Within DFT-PBEsol, rhombohedral Pb4CdSTe4 [#160] (+2.4% shear strain between [11-20] and [1-100]) is found to have a softest optical mode frequency at q = 0 (negative if unstable) of 32.22 cm⁻¹. Within DFT (r2SCAN), InGaAlN3 [P3m1] is found to have a softest optical mode frequency at q = 0 (negative if unstable) of 96.45 cm⁻¹, an average κL at 300 K of 66.63 W m⁻¹ K⁻¹, a lattice thermal conductivity κ⊥ (normal to c) at 300 K of 78.95 W m⁻¹ K⁻¹, a c-axis phonon thermal conductivity κph at T = 300 K of 41.98 W m⁻¹ K⁻¹ and a mean phonon thermal conductivity κph at 300 K, excluding phonon-isotope scattering of 68.37 W m⁻¹ K⁻¹. gamma-titanium aluminide (+3.6% shear strain between [001] and [110]) was studied in PET-OMAD-S (machine-learned potential), where its softest optical mode frequency at q = 0 (negative if unstable) equals 258.6 cm⁻¹. trigonal Ge3S2Se4 [#156] was studied in rVV10, where its softest optical mode frequency at q = 0 (negative if unstable) equals 20.04 cm⁻¹. Within PBEsol0, rhombohedral calcium stannate (CaSnO3) [#161] is found to have a softest optical mode frequency at q = 0 (negative if unstable) of 174.1 cm⁻¹. Within DFT (LDA), trigonal GaSnSe3 [#162] is found to have a softest optical mode frequency at q = 0 (negative if unstable) of 35.72 cm⁻¹. trigonal HgZn2Te3 [#156] was studied in hybrid DFT (HSE06), where its softest optical mode frequency at q = 0 (negative if unstable) equals 27.07 cm⁻¹. Within DFT (r2SCAN), rhombohedral MgAgCl3 [#148] is found to have a softest optical mode frequency at q = 0 (negative if unstable) of 39.27 cm⁻¹, a mean electronic dielectric constant ε∞ of 3.262, an orientationally averaged refractive index in the long-wavelength limit of 1.806 and a ne − no of -0.007. Within DFT-PBEsol, Mn2AuGe [P4/mmm] is found to have a softest optical mode frequency at q = 0 (negative if unstable) of 104.7 cm⁻¹. Within DFT-PBEsol, monoclinic Mg3ZnO4 [#12] (-0.75% biaxial strain in the (100) plane) is found to have a softest optical mode frequency at q = 0 (negative if unstable) of 155.5 cm⁻¹, an average κL at 300 K of 15.19 W m⁻¹ K⁻¹ and a mean phonon thermal conductivity κph at 300 K, excluding phonon-isotope scattering of 15.83 W m⁻¹ K⁻¹. tetragonal YRh3P [#107] was studied in DFT (r2SCAN), where its softest optical mode frequency at q = 0 (negative if unstable) equals 114.2 cm⁻¹. Within MACE-MPA-0 (machine-learned potential), CaYSeS [R3m] (+2.4% shear strain between [0001] and [1-100]) is found to have a softest optical mode frequency at q = 0 (negative if unstable) of 125.8 cm⁻¹. In3GaAs4 [P-4m2] (+1.5% biaxial strain in the (110) plane, other dimensions held) was studied in PET-OMAD-S (machine-learned potential), where its softest optical mode frequency at q = 0 (negative if unstable) equals 47.03 cm⁻¹. Within DFT-PBEsol, tetragonal AlB3N4 [#115] is found to have a softest optical mode frequency at q = 0 (negative if unstable) of 277.2 cm⁻¹, an average κL at 300 K of 229.8 W m⁻¹ K⁻¹, a lattice thermal conductivity κ⊥ (normal to c) at 300 K of 270.0 W m⁻¹ K⁻¹, a c-axis phonon thermal conductivity κph at T = 300 K of 149.5 W m⁻¹ K⁻¹ and a mean phonon thermal conductivity κph at 300 K, excluding phonon-isotope scattering of 254.7 W m⁻¹ K⁻¹. tetragonal MoFe2Rh [#139] was studied in MACE-MPA-0 (machine-learned potential), where its softest optical mode frequency at q = 0 (negative if unstable) equals 120.5 cm⁻¹. Within MACE-MPA-0+D3(BJ) (machine-learned potential), orthorhombic KLaZr2O6 [#44] is found to have a softest optical mode frequency at q = 0 (negative if unstable) of -92.45 cm⁻¹. trigonal ZrTi3O2S2 [#156] was studied in DFT-PBEsol, where its softest optical mode frequency at q = 0 (negative if unstable) equals 113.7 cm⁻¹. Within DFT-PBEsol, Pb2SnSTe2 [P3m1] (at 3 GPa) is found to have a softest optical mode frequency at q = 0 (negative if unstable) of 55.33 cm⁻¹. Within DFT (r2SCAN), rhombohedral LaBN2 [#166] (-2.25% biaxial strain in the (10-10) plane) is found to have a softest optical mode frequency at q = 0 (negative if unstable) of 208.7 cm⁻¹, an average κL at 300 K of 14.74 W m⁻¹ K⁻¹, a lattice thermal conductivity κ⊥ (normal to c) at 300 K of 15.52 W m⁻¹ K⁻¹, a c-axis phonon thermal conductivity κph at T = 300 K of 13.19 W m⁻¹ K⁻¹ and a mean phonon thermal conductivity κph at 300 K, excluding phonon-isotope scattering of 14.80 W m⁻¹ K⁻¹. monoclinic LaNbS4 [#13] was studied in PET-MAD-S 1.6 (machine-learned potential), where its softest optical mode frequency at q = 0 (negative if unstable) equals 66.74 cm⁻¹. monoclinic AuGaSe2O8 [#12] was studied in DFT (r2SCAN), where its softest optical mode frequency at q = 0 (negative if unstable) equals -76.91 cm⁻¹, its mean electronic dielectric constant ε∞ equals 3.249 and its orientationally averaged refractive index in the long-wavelength limit equals 1.802. TaNbW2 [Fm-3m] was studied in optB88-vdW, where its softest optical mode frequency at q = 0 (negative if unstable) equals 158.0 cm⁻¹. orthorhombic ZrNbW2N4 [#25] was studied in DFT-PBEsol, where its softest optical mode frequency at q = 0 (negative if unstable) equals 144.4 cm⁻¹, its electron-phonon coupling constant λ equals 0.339 and its conduction-electron mean free path at 300 K equals 6.397 nm. C11b Ti2Pd was studied in hybrid DFT (HSE06), where its softest optical mode frequency at q = 0 (negative if unstable) equals 150.3 cm⁻¹. Within DFT (r2SCAN), tetragonal CdHgZn2Te4 [#82] is found to have a softest optical mode frequency at q = 0 (negative if unstable) of 33.49 cm⁻¹. Within DFT (r2SCAN), orthorhombic Ga3Al3P4Sb2 [#25] is found to have a softest optical mode frequency at q = 0 (negative if unstable) of 55.57 cm⁻¹, an average κL at 300 K of 23.23 W m⁻¹ K⁻¹ and a mean phonon thermal conductivity κph at 300 K, excluding phonon-isotope scattering of 23.70 W m⁻¹ K⁻¹. rhombohedral YAsO3 [#160] was studied in DFT (LDA), where its softest optical mode frequency at q = 0 (negative if unstable) equals 129.7 cm⁻¹, its mean electronic dielectric constant ε∞ equals 3.545, its orientationally averaged refractive index in the long-wavelength limit equals 1.883 and its ne − no equals -0.088. zeta′-Au5Sn (at 10 GPa) was studied in PET-OMAD-S (machine-learned potential), where its softest optical mode frequency at q = 0 (negative if unstable) equals 47.45 cm⁻¹. cubic Sn3As4 [#220] was studied in DFT-PBEsol, where its softest optical mode frequency at q = 0 (negative if unstable) equals 22.29 cm⁻¹. Within DFT (r2SCAN), hexagonal Zr6PtSb2 [#189] (+1.2% biaxial strain in the (11-20) plane) is found to have a softest optical mode frequency at q = 0 (negative if unstable) of 93.61 cm⁻¹. Within SevenNet-0 (machine-learned potential), tetragonal LaPdMnGe2 [#119] is found to have a softest optical mode frequency at q = 0 (negative if unstable) of 56.16 cm⁻¹. trigonal BaBiSbO6 [#149] was studied in r²SCAN+D3(BJ)-ATM, where its softest optical mode frequency at q = 0 (negative if unstable) equals 91.28 cm⁻¹, its mean electronic dielectric constant ε∞ equals 3.635, its orientationally averaged refractive index in the long-wavelength limit equals 1.907 and its ne − no equals -0.226.